- Al<sub>2</sub>CaCl<sub>8</sub> (I4<sub>1</sub>/acd): r2SCAN+rVV10 (remark: without LO-TO splitting) highest Γ-point phonon frequency 556 cm-1
- OZn (I4/m): DFT-HSE06 calculated minimum direct band gap 2.81 eV, calculated band-gap energy (incl. SOC) 2.81 eV; vs experiment: OZn (P63mc): band gap 3.2 eV (300 K), band gap 3.37 eV (300 K)
- O<sub>7</sub>WY<sub>3</sub> (Cmcm): r2SCAN+U+rVV10 modulus of rigidity (G) 78 GPa, Young modulus 205 GPa
- NSbSr<sub>3</sub> (P6<sub>3</sub>/mmc), wavelength: 980, thickness: 1500, diameter: 30, bias: 3, gap: HSE06, bands: semilocal: a photodiode's simulation (drift-diffusion, with HSE06's gap and AMSET on r2SCAN's bands) (remark: for evenly absorbed light, since the calculation absorbs none) photodiode 3 dB bandwidth 4.04 GHz, photodiode saturation current density 1335.7 A/cm²
- Ca<sub>2</sub>SnZn (P2<sub>1</sub>/m): DFT-r2SCAN (remark: metallic, and in good metals electrons carry most of the heat) K/G 1.35, longitudinal elastic wave velocity (v<sub>l</sub>) 4.43 km/s, shear-wave speed c<sub>s</sub> 2.71 km/s, average sound speed v<sub>avg</sub> 2.99 km/s, Debye characteristic temperature 294 K, minimum phonon thermal conductivity 0.60 W/mK
- HfSiO4, F migration by the vacancy mechanism, zircon-type, on O's site, paired with a vacancy of O, charge +1: RPA+ on HSE06's orbitals (remark: In earlier runs, with structures that HSE06 relaxed itself, its barrier was 4.30 eV, so r2SCAN's may not suit this or the later methods; this method missed its lab check) three-dimensional diffusion barrier 4.41 eV
- CmS2 (P21/c): DFT-r2SCAN hull distance 2 meV atom⁻¹, atomization energy per atom 5.14 eV/atom, ρ<sub>calc</sub> 8.07 g/cm^3, M<sub>tot</sub> 0.00 μB per formula unit, formation energy with SOC -1.887 eV/atom
- Al<sub>4</sub>GeS<sub>4</sub> (Pa-3): DFT-r2SCAN bulk elastic modulus 42 GPa